r2SCAN+rVV10 predicts that tetragonal SnNaTeI in P4/mmm has a total magnetic moment of 0.00 μB per formula unit.

r2SCAN meta-GGA gives NaFe2F7 in Cmmm a magnetic moment of 0.00 μB per formula unit.